Simulation summary

With r2SCAN, we obtain for Ti<sub>2</sub>BN (space group Cmcm) a net magnetic moment of 0.00 μB per formula unit. With r²SCAN+rVV10, we obtain for Hg<sub>3</sub>Zn<sub>2</sub>TeS<sub>4</sub> (space group Imm2) a net magnetic moment of 0.00 μB per formula unit. With HSE06, we obtain for LaCeCu<sub>2</sub>Ge<sub>2</sub> (space group P-6m2) (remark: another spin order may be lower) a net magnetic moment of 1.03 μB per formula unit. With PBEsol, we obtain for Ti<sub>4</sub>CoAu (space group P4/mmm) a net magnetic moment of 0.32 μB per formula unit. Calculations on RbFeIrAs<sub>2</sub> (space group I-4m2) with optB88-vdW+SOC yield a net magnetic moment of 0.41 μB per formula unit. Calculations on CaPr<sub>2</sub>Cu<sub>4</sub>P<sub>4</sub> (space group C2/m) with r2SCAN (remark: 4f moments left out) yield a net magnetic moment of 0.00 μB per formula unit. With vdW-DF3-opt2, we obtain for Ga(NH2)F2 (space group Pnma) a net magnetic moment of 0.00 μB per formula unit. Calculations on NbReSe<sub>2</sub>Te<sub>2</sub> (space group P3m1) with vdW-DF yield a net magnetic moment of 0.03 μB per formula unit. Calculations on Mg7Be8InS16 (space group P2) with r²SCANh yield a net magnetic moment of 0.00 μB per formula unit. With r2SCAN, we obtain for YPt<sub>2</sub>Si (space group Cmcm) a net magnetic moment of 0.00 μB per formula unit. With r2SCAN, we obtain for NaLiMg<sub>2</sub>N<sub>2</sub> (space group P4/nmm) a net magnetic moment of 0.00 μB per formula unit. With optB86b-vdW, we obtain for Sn5Se4S (space group R-3m) a net magnetic moment of 0.00 μB per formula unit. With revPBE, we obtain for BaMn2P2 (space group I4/mmm) (remark: in its own antiferromagnetic order) a net magnetic moment of 0.00 μB per formula unit. With r2SCAN, we obtain for Y<sub>3</sub>Zn<sub>2</sub>Al (space group P4/mmm) a net magnetic moment of 0.00 μB per formula unit. With r2SCAN, we obtain for Sc<sub>2</sub>AgGa<sub>3</sub> (space group Pmm2) a net magnetic moment of 0.23 μB per formula unit. Calculations on SnGeTe<sub>2</sub> (space group Cm) with r²SCAN+rVV10 yield a net magnetic moment of 0.00 μB per formula unit. Calculations on MnIn4 (space group Im-3m) with SCAN yield a net magnetic moment of 0.00 μB per formula unit. Calculations on Rb<sub>4</sub>OsO<sub>4</sub> (space group C2/m) with LDA (remark: other calculations of this phase find no net moment) yield a net magnetic moment of 2.00 μB per formula unit. Calculations on LuCrAsS (space group P4/nmm) with HSE03 yield a net magnetic moment of 0.00 μB per formula unit. Calculations on PuOs<sub>2</sub>Ge<sub>2</sub> (space group I4/mmm) with PBEsol (remark: another spin order may be lower) yield a net magnetic moment of 5.11 μB per formula unit. Calculations on Zn2SnGeN4 (space group Pmn21) with r²SCAN+rVV10 yield a net magnetic moment of 0.00 μB per formula unit. With LDA (VWN), we obtain for RuMnCoSi (space group F-43m) a net magnetic moment of 4.00 μB per formula unit. Calculations on MoTe (space group C2/m) with r2SCAN yield a net magnetic moment of 0.00 μB per formula unit. With r²SCAN+rVV10, we obtain for Cu<sub>2</sub>MgGeTe<sub>4</sub> (space group I-42m) a net magnetic moment of 0.00 μB per formula unit.